Within RPBE, orthorhombic platinum monogermanide (pH: 0) is found to have a potential for electrochemical adsorption of H from DFT-RPBE of -0.21 V and a hydrogen electrosorption valency γ (DFT-RPBE) of 1.